Simulation summary

Task: estimate the HSE06 result for M-type LuTaO4 (-1% biaxial strain parallel to (001)).
Answer: longest O bond length in the first coordination shell 1.952 Å and ε⊥ (normal to the (001) plane) 0.858 %